DFT results

When Ru4Pd4Sb3As [P-43m] is calculated with DFT (PBEsol), the conventional cell volume is 210.3 Å³, the number of formula units Z is 1 and the volume per atom is 17.53 Å³.